At the PET-OMAD-S (machine-learned potential) level, bct tin in I4/mmm shows a volume of the conventional unit cell of 52.16 Å³, a number of atoms in the cell of 2 and a volume per atom of 26.08 Å³.
At the DFT-r2SCAN level, ZrTaHf6 in Amm2 shows a volume of the conventional unit cell (Z = 2) of 350.1 Å³.
At the MACE-MPA-0 (machine-learned potential) level, HgBa2CdO4 in P4/mmm shows a volume of the conventional unit cell of 170.8 Å³, a number of atoms in the cell of 8 and a volume per atom of 21.35 Å³.
According to vdW-DF-C09, Cu3Co in P4/mmm has a volume of the conventional unit cell (Z = 1) of 44.92 Å³.